DFT results

DFT (r2SCAN) run on intermetallic Nb6NiRh [Pm-3, No. 200] finished: energy above hull = 33 meV/atom, cohesive energy = 6.28 eV/atom, states at Fermi level = 0.76 per eV per atom, unenhanced Sommerfeld coefficient = 14.32 mJ/(mol K²), density = 8.95 g/cm³
DFT (r2SCAN) run on Nb2Ge (niobium germanide) [Pnma, No. 62] finished: energy above hull = 0.0 meV/atom, cohesive energy = 6.09 eV/atom, states at Fermi level = 0.37 per eV per atom, unenhanced Sommerfeld coefficient = 2.61 mJ/(mol K²), density = 8.36 g/cm³
DFT (r2SCAN) run on YIr3P2 [C2/m] finished: energy above hull = 20 meV/atom, cohesive energy = 6.35 eV/atom, states at Fermi level = 0.20 per eV per atom, unenhanced Sommerfeld coefficient = 2.76 mJ/(mol K²), density = 12.84 g/cm³, formation energy with spin-orbit coupling = -0.942 eV/atom
DFT (r2SCAN) run on Ti2Co6B (titanium cobalt boride) [Fm-3m, No. 225] finished: energy above hull = 50 meV/atom, cohesive energy = 5.15 eV/atom, states at Fermi level = 0.25 per eV per atom, unenhanced Sommerfeld coefficient = 5.31 mJ/(mol K²), density = 7.89 g/cm³
DFT (r2SCAN) run on Ca3YAg4 [P4/mmm] finished: energy above hull = 23 meV/atom, cohesive energy = 3.02 eV/atom, states at Fermi level = 0.81 per eV per atom, unenhanced Sommerfeld coefficient = 15.36 mJ/(mol K²), density = 5.37 g/cm³
DFT (r2SCAN) run on intermetallic MnFe [Pmmn, No. 59] finished: energy above hull = 48 meV/atom, cohesive energy = 3.90 eV/atom, states at Fermi level = 0.41 per eV per atom, unenhanced Sommerfeld coefficient = 1.92 mJ/(mol K²), density = 7.32 g/cm³
DFT (r2SCAN) run on Li14Cr2N8H [P-3, No. 147] finished: energy above hull = 0.0 meV/atom, cohesive energy = 3.53 eV/atom, states at Fermi level = 0.35 per eV per atom, unenhanced Sommerfeld coefficient = 20.5 mJ/(mol K²), density = 2.19 g/cm³
DFT (r2SCAN) run on Zr2Ta2C3 [C2/m] finished: energy above hull = 7 meV/atom, cohesive energy = 8.03 eV/atom, states at Fermi level = 0.29 per eV per atom, unenhanced Sommerfeld coefficient = 4.76 mJ/(mol K²), density = 10.09 g/cm³, formation energy with spin-orbit coupling = -0.867 eV/atom
DFT (r2SCAN) run on intermetallic Y2ZnGa3 [P3m1, No. 156] finished: energy above hull = 35 meV/atom, cohesive energy = 3.73 eV/atom, states at Fermi level = 0.47 per eV per atom, unenhanced Sommerfeld coefficient = 6.66 mJ/(mol K²), density = 6.21 g/cm³
DFT (r2SCAN) run on intermetallic Nb3WIr4 [Pmmm, No. 47] finished: energy above hull = 23 meV/atom, cohesive energy = 7.49 eV/atom, states at Fermi level = 0.69 per eV per atom, unenhanced Sommerfeld coefficient = 12.96 mJ/(mol K²), density = 16.37 g/cm³, formation energy with spin-orbit coupling = -0.513 eV/atom
DFT (r2SCAN) run on intermetallic Cr2Ni9Al [P4/mmm, No. 123] finished: energy above hull = 16 meV/atom, cohesive energy = 4.50 eV/atom, states at Fermi level = 0.98 per eV per atom, unenhanced Sommerfeld coefficient = 27.7 mJ/(mol K²), density = 8.32 g/cm³
DFT (r2SCAN) run on Y2NiP2 (yttrium nickel phosphide) [P6_3/mmc, No. 194] finished: energy above hull = 17 meV/atom, cohesive energy = 5.47 eV/atom, states at Fermi level = 0.31 per eV per atom, unenhanced Sommerfeld coefficient = 3.60 mJ/(mol K²), density = 5.19 g/cm³